DFT results

Ba2MgS3 in Pnma was studied in r2SCAN+rVV10, where its elastic constant C44 equals 23.2 GPa, its elastic constant C55 equals 29.6 GPa and its elastic constant C66 equals 26.7 GPa.
the InAs (110)/AlInAs2 (112) [zincblende (110)] heterointerface, coincidence cell 2 was studied in r2SCAN+rVV10 with HSE06 band edges (remark: not checked against measurements), where its barrier height for holes going from InAs to AlInAs2 equals 0.22 eV and its barrier height for electrons going from AlInAs2 to InAs equals -0.89 eV.
F(O) in La2ScAlO6 in P21/c (4e site (0.19, 0.01, 0.26)) was studied in r2SCAN with HSE06 band edges (remark: further charges may be stable), where its number of unpaired electrons per defect of charge +1 equals 0.00 and its number of unpaired electrons per defect of charge 0 equals 1.
Within DFT-r2SCAN, Y2Zn16Al in R3m is found to have a maximum ρλ over the transport axes of 23.8 ×10⁻¹⁶ Ω m².
Ag3AuF12 in P-1 was studied in PBEsol+U, where its high-frequency relative permittivity equals 5.05, its lattice contribution to the permittivity ε_latt equals 2.22, its refraction index equals 2.25, its Δn equals 0.606, its sub-gap reflectivity R equals 0.147 and its electronic polarizability equals 32.0 Å³ per formula unit.
Within r2SCAN+D3(BJ), SrCu3 in C2/m is found to have an electronic DOS in a window of about ±0.4 eV centered on the Fermi energy of 0.429 states/eV per atom.
Within DFT-r2SCAN, Pd4CuAl5 in P4/mmm (remark: metallic, and in good metals electrons carry most of the heat) is found to have a K/G of 2.69, a longitudinal sound velocity vL of 5.75 km/s, a shear-wave speed cs of 2.86 km/s, a vm of 3.21 km/s, a θD of 397 K and a κ_min of 1.1 W/mK.
Cr5Fe in Cmmm was studied in DFT-r2SCAN, where its shear modulus of elasticity equals 116 GPa, its elastic modulus equals 263 GPa, its Poisson's ratio ν equals 0.13, its crystal density equals 6.99 g/cm3, its bulk modulus (K) equals 118 GPa and its A^U equals 0.05.
Within DFT-HSE06, CuCd2GaSe4 in I-4 is found to have a lowest zone-center optical phonon frequency (negative if imaginary) of 51.75 1/cm.
Within r2SCAN + spin-orbit coupling, conduction-band electrons in ZnAlON in Pca21 is found to have a thermopower S with 1e+18 carriers/cm³ at 900 K of -488 μV K⁻¹, a thermopower S with 1e+19 carriers/cm³ at 900 K of -293 μV K⁻¹ and a thermopower S with 1e+20 carriers/cm³ at 900 K of -123 μV K⁻¹.
Within r2SCAN+rVV10, C2/m Hf2Te(001) on R3m InSe(0001) (remark: this method failed a lab check: work of separation) is found to have an ideal work of separation of 0.56 J/m2.
Li on Sr's site in cubic SrTiO3 in Pm-3m was studied in DD-RSH-CAM (remark: The perfect crystal gains by a distortion that a defect or a carrier set off in another calculation, so it is probably unstable at 0 K, and these numbers are for the undistorted form), where its E(+1/-1) - E_VBM equals 1.13 eV and its E_CBM - E(+1/-1) equals 3.13 eV.
Within DFT-r2SCAN, La2Mg12Ga7 in P-3 is found to have a bare plasma frequency ωpl of 3.16 eV, a r.m.s. Fermi speed of 4.71 ×10⁵ m/s, a ρ0 × λ of 24.3 ×10⁻¹⁶ Ω m², a smallest principal plasma frequency of 2.56 eV, a maximum plasma frequency of 4.10 eV and an electrical resistivity times electron mean free path (ρ·λ) for transport along the best axis of 15.2 ×10⁻¹⁶ Ω m².
SnP3O9 in P312 was studied in DFT-r2SCAN, where its Sn 5s PDOS per atom integrated over occupied states equals 1.2, its occupied Sn 5s band center relative to the valence band maximum equals -4.09 eV, its Sn 5p PDOS per atom integrated over occupied states equals 0.8, its occupied Sn 5p band center relative to the valence band maximum equals -6.24 eV, its P 3p PDOS per atom integrated over occupied states equals 1.1 and its occupied P 3p band center relative to the valence band maximum equals -6.88 eV.
Within r2SCAN+rVV10, Cu15In4CrS20 in I-4 is found to have a formation energy of -0.46 eV per atom.
Mn2Pt8Zn in C2/m was studied in DFT-r2SCAN, where its formation energy equals -0.43 eV per atom.
Within DFT-HSE06, the H(i)–Si(Ge) complex in rutile germanium oxide (remark: shallow levels aren't counted) is found to have an only stable charge state of 1 e.
Within DFT-r2SCAN, Y4CuPSe2 in P2/m is found to have a Se 4p PDOS per atom integrated over occupied states of 4.6 and a centre of gravity of the occupied Se 4p states with respect to the Fermi energy of -4.55 eV.
Within DFT-r2SCAN, BaHg4F12 in Im-3m is found to have a Vzz at the Ba nucleus of 0.00 ×10²¹ V/m², a Vzz at the F nucleus of 18.3 ×10²¹ V/m² and a F quadrupolar asymmetry parameter ηQ of 0.16.
Ra3TiTa2O9 in P-1 was studied in DFT-HSE06, where its calculated bandgap equals 0.70 eV.
Pb2Sn2MgS5 in R3m was studied in vdW-DF-cx (remark: doubtful: it includes the strain energy of another functional's geometry), where its formation energy equals -0.91 eV per atom.
Within r2SCAN shifted to the HSE06 gap + spin-orbit coupling, K5AgBi2 in R-3m is found to have a refractive index n (λ → ∞) of 2.85, a high-frequency relative permittivity of 8.14, an index of refraction at 589 nm of 3.21, a birefringence in the long-wavelength limit of 0.640, a refractive-index anisotropy at 589 nm of 0.491 and a threshold energy for direct absorption of 1 per micrometer of 0.90 eV.
Fe5B6 in Cmmm was studied in DFT-r2SCAN, where its shear modulus of elasticity equals 163 GPa and its elastic modulus equals 399 GPa.
Mg2Rh3In in Cmmm (-2.25% uniaxial strain along [100], other dimensions held) was studied in DFT-r2SCAN, where its lowest zone-center optical phonon frequency (negative if imaginary) equals 90.32 1/cm.